Simulation summary

Task: estimate the r²SCAN result for Y₃Cu₈Al₃ (space group Immm).
Answer: optical reflectivity R at 450 nm 53 %, optical reflectivity R at 550 nm 61 %, optical reflectivity R at 633 nm 68 % and optical reflectivity R at 650 nm 68 %

Task: estimate the GGA-PBEsol result for Mg₂Cd₂BeSe₅ (space group Imm2).
Answer: volume 24.8 Å^3/atom

Task: estimate the r2SCAN + spin-orbit coupling result for electrons in InIrSe3 (space group R-3) (remark: The undoped crystal's own electrons and holes change the coefficient by 10 μV/K or more up to 10¹⁹ per cm³ at 600 K and up to 10¹⁹ at 900 K, and the second set's often at heavier doping and lower temperature too. Those values hang on the gap, and on giving electrons and holes the same relaxation time. r2SCAN usually makes a gap too narrow. HSE06 gives these bands a gap of 0.73 eV).
Answer: thermoelectric power (TEP) at 600 K with doping of 1e+18 per cubic centimetre -169 μV K⁻¹, thermoelectric power (TEP) at 600 K with doping of 1e+19 per cubic centimetre -160 μV K⁻¹, thermoelectric power (TEP) at 600 K with doping of 1e+20 per cubic centimetre -94 μV K⁻¹ and thermoelectric power (TEP) at 600 K with doping of 1e+21 per cubic centimetre -90 μV K⁻¹

Task: estimate the r²SCAN result for Sr₂Pd₂In (space group C2/c).
Answer: energy below which phonons contribute half of the electrical resistivity at 77 K 9.8 meV

Q: What does r2SCAN+rVV10 give for C16H20Cl2NiO10 (space group P-1)?
A: The elastic tensor component C24 is 1.9 GPa, the elastic tensor component C25 is 0.3 GPa, the elastic tensor component C26 is 5.6 GPa, the elastic tensor component C34 is 1.1 GPa, the elastic tensor component C35 is -11.9 GPa and the elastic tensor component C36 is 2.4 GPa.

Q: What does r²SCAN give for WCo₂B₄ (space group Immm)?
A: The interband imaginary permittivity ε″ at 3 eV is 14 and the interband imaginary permittivity ε″ at 5 eV is 11.

Q: What does r2SCAN+rVV10 with HSE06 band edges give for ZnSe(110) (F4̄3m) on top of ScAl₃N₄(010) (Cm) [wurtzite (11-20)]?
A: The valence-band offset (ZnSe minus ScAl₃N₄) is 0.751 eV and the conduction-band offset (ZnSe minus ScAl₃N₄) is -1.95 eV.

Q: What does r²SCAN give for CeAl (space group Cmcm)?
A: The volume is 25.0 Å^3/atom.

Task: estimate the r²SCAN result for ScTiCu₄Al₂ (space group P4/mmm).
Answer: nearest-neighbour Cu–Al distance 2.58 angstrom, nearest-neighbour Ti–Cu distance 2.58 angstrom and nearest-neighbour Sc–Cu distance 2.67 angstrom

Task: estimate the GGA-PBEsol result for the point defect v_{N}⁰ (site 2 of 3) in Al₄N₃P (space group Pm) (32-atom supercell) (remark: doubtful: the moment doesn't fit the electron count, so bands are partly filled on this k-mesh).
Answer: calculated highest occupied to lowest unoccupied eigenvalue gap 0.000 eV

Q: What does r²SCAN give for spinel zinc gallate (space group Fd3̄m)?
A: The average linear coefficient of thermal expansion (CTE) at 100 K is 1.9 ppm/K, the average linear coefficient of thermal expansion (CTE) at 200 K is 5.0 ppm/K, the average linear coefficient of thermal expansion (CTE) at 300 K is 6.7 ppm/K, the average linear coefficient of thermal expansion (CTE) at 400 K is 7.6 ppm/K, the average linear coefficient of thermal expansion (CTE) at 500 K is 8.1 ppm/K and the average linear coefficient of thermal expansion (CTE) at 700 K is 8.5 ppm/K.

Q: What does r²SCAN give for the point defect v_{O}⁰ in Ruddlesden-Popper barium orthostannate (O-rich growth conditions, 4c site at fractional coordinates (0, 0.5, 0))?
A: The formation energy before geometry optimization is 5.00 eV and the net magnetic moment change Δμ is 0.0 μB.